{"compound": "NaSr3TaO6", "space_group": "R-3c, no. 167", "method": "r2SCANh", "unit-cell volume (hexagonal axes, Z = 6) [Å³]": 956.3}
{"compound": "Y2Ni2Te", "space_group": "P-6m2, no. 187", "method": "r2SCAN+rVV10", "unit-cell volume (5 atoms) [Å³]": 109.7, "volume per atom [Å³]": 21.95}